crystal  space group  case  method  RPBE adsorption energy of CH₃ [eV]
(001) Ho₂MgSi₂ surface  P4/mbm, No. 127  slab: large  RPBE  -0.11